First-principles data

crystal & space group & functional & result \\
\hline
PdScTeO6 & P42nm & HSE & maximum absolute site-projected moment within Pd spheres 0.59 μB; maximum absolute site-projected moment within O spheres 0.10 μB \\
monoclinic MnNa₃O₆Y₂ & C2/m & HSE & maximum absolute site-projected moment within Mn spheres 3.40 μB \\
SrCr2SnO6 & R3 & HSE & maximum absolute site-projected moment within Cr spheres 2.47 μB \\
monoclinic CrF₇Y & P2₁/c & HSE & maximum absolute site-projected moment within Cr spheres 1.63 μB \\
monoclinic Ba₂F₁₄Fe₂Zn & Pc & HSE & maximum absolute site-projected moment within Fe spheres 4.01 μB; maximum absolute site-projected moment within F spheres 0.65 μB \\
NiIrO4 & P2/c & HSE & maximum absolute site-projected moment within Ni spheres 1.56 μB; maximum absolute site-projected moment within Ir spheres 0.95 μB; maximum absolute site-projected moment within O spheres 0.33 μB \\
orthorhombic F₈Ni₂SrZn & Cmmm & HSE & maximum absolute site-projected moment within Ni spheres 1.76 μB \\
monoclinic O₆Ta₂V & C2/m & HSE & maximum absolute site-projected moment within V spheres 2.27 μB \\